First-principles data

r²SCAN+rVV10 gives ScAsS3 [Pnma] a mean phonon frequency (Sc) of 222 cm-1, a mean phonon frequency (As) of 146 cm-1 and a mean phonon frequency (S) of 239 cm-1.
DFT-HSE06 gives the (010) surface of BaYCuSe3 [Cmcm] (ending in Ba over 2 Se, from the bulk band edges) a surface electron affinity of 1.1 eV.
TM gives Co8Hf [I4/mmm, tetragonal] (spins antiparallel between neighbouring (001) planes) (remark: doubtful: it includes the strain energy of another functional's geometry) an energy relative to the ferromagnetic start of 189.4 meV per Co atom.
r²SCAN+U gives AgMn3B4O12 [R32, rhombohedral] a log moment slope with log volume of 0.67 and a hydrostatic bulk modulus of 151 GPa.
DFT-r2SCAN predicts that PtCuBi2O6 [P21/c, monoclinic] (at T = 300 K) has a frequency below which heat is carried (50%) of 42 cm-1 and a frequency below which heat is carried (90%) of 127 cm-1.
r²SCAN+rVV10 predicts that RhLaSr [P3m1, trigonal] has a formation energy of -0.4 eV per atom.
DFT-r2SCAN predicts that Rh4Mg3Ge [P4/mmm, tetragonal] has a mean Bader basin volume (Mg) of 5.0 Å³, a mean Bader basin volume (Rh) of 21.4 Å³ and a mean Bader basin volume (Ge) of 13.6 Å³.
DFT-r2SCAN gives Ba3In2Ga3 [P63/mmc] a states at the Fermi level of 0.40 per eV per atom.
DFT-r2SCAN predicts that Ba5Sn3 [I4/mcm] has a sunlight absorbed by an opaque piece of 58 %, a daylight through a 10 nm film of 34 %, a width of hyperbolic range of 0.00 eV and a mean interband ε2 from 800 to 2500 nm of 11.
DFT-r2SCAN gives InLiGe2O6 pyroxene a bulk modulus of 89 GPa.
rVV10 gives Nb2TiPtS8 [P3m1, trigonal] (+1.2% (0001) biaxial strain) a lowest optical phonon at the zone centre (negative if imaginary) of 21.71 cm⁻¹.
DFT-r2SCAN gives LaMn3Si2 [C2/m] an electrons per atom (filled shells, Si 3p) of 3.3 and a band centre from the Fermi level (filled shells, Si 3p) of -3.09 eV.